First-principles data

[DFT-HSE06] CsLiPbF6 in P312: calculated Eg^dir = 5.686 eV
[DFT-HSE06] orthorhombic K2PdS2 in Cmc21, no. 36, (010) facet, slab thickness = 17.2 Å: calculated Eg^dir = 1.826 eV
[HSEsol] tetragonal CsRbGeBr4 in I4mm, no. 107, biaxial ε∥ = +2%, (110) plane: calculated Eg^dir = 1.685 eV
[DD-RSH-CAM] trigonal SrZrP2O8 in P-3m1, no. 164: calculated Eg^dir = 7.821 eV